LaMgZnGe₂ (I-4m2) was studied in r²SCAN, where its enthalpy of formation equals -0.58 eV/atom.

Within r2SCAN+rVV10 with HSE06 band edges, hydrogen at an interstitial site in InSiS₃ (C2/m) (under the most favorable growth conditions for the defect) (remark: further charges may be stable) is found to have an energy of formation for net charge +1 with the electron chemical potential at the VBM of 0.09 eV and an energy of formation for net charge -1 with the electron chemical potential at the VBM of 2.97 eV.

Ba₃P₃O₁₀Cl (Pca2₁) was studied in rev-vdW-DF2, where its enthalpy of formation equals -2.83 eV/atom.

Within r2SCAN+rVV10, C₅H₉DyN₂O₈ (C222₁) is found to have an electron effective mass m* of 6.50 m₀.

Within r2SCAN+D3(BJ), the (110) facet of PdCu₄Zn₅ (P4/mmm) (d_slab = 4.2 Å) (remark: doubtful) is found to have a DOS near EF (about ±0.2 eV) of 0.369 states/eV per atom.

Sn2NiF6 (P-3) (spins ferromagnetic) was studied in HSE06, where its magnetic moment per atom equals 0.22 Bohr magnetons per atom.

V₃MoC₄ (P4/mmm) was studied in HSE06, where its B0 equals 353 GPa.

Within HSE06, SrZn₂AgGa (I4mm) is found to have a DOS near EF (about ±0.2 eV) of 0.432 states/eV per atom.

Within r²SCAN, CuSn (P2₁/m) is found to have a lowest ω_opt(Γ) (< 0 if imaginary) of 82.90 cm-1.

Hg₄SSe₃ (Cm) was studied in LDA, where its average volume per atom equals 27.9 A^3/atom.

Tm₃Au₃Sb₄ (I-43d) was studied in r²SCAN, where its Pugh's ratio B/G equals 2.09, its speed of sound (longitudinal) equals 3.64 km s⁻¹, its transverse sound velocity equals 1.97 km s⁻¹, its average sound speed v_avg equals 2.20 km s⁻¹, its Debye temperature equals 228 K and its minimum lattice thermal conductivity κ_min equals 0.51 W m⁻¹ K⁻¹.

Sr₃In₅ (Cmcm) was studied in HSE06+SOC, where its Seebeck coefficient along a at zero doping and T = 300 K equals 3 μV K⁻¹, its Seebeck coefficient along a at zero doping and T = 600 K equals 9 μV K⁻¹, its Seebeck coefficient along a at zero doping and T = 900 K equals 16 μV K⁻¹, its intrinsic Seebeck coefficient along the b axis at 300 K equals 4 μV K⁻¹, its intrinsic Seebeck coefficient along the b axis at 600 K equals 8 μV K⁻¹ and its intrinsic Seebeck coefficient along the b axis at 900 K equals 12 μV K⁻¹.